SrMg2N2 (P-3m1) | r2SCAN+rVV10 | total spin moment 0.00 μB/formula unit